Computed values

formula & space group & case & functional & Eb of one added He atom [eV] & excess volume of the cell with one added He atom over the pristine cell [Å³] & change in the cell's net magnetic moment due to a single helium interstitial [μB] \\
\hline
Sc4Zr5W2C8 & C2/m & interstitial helium atom (He_{i}) & DFT (r2SCAN) & -0.37 & 3.1 & -2.69 \\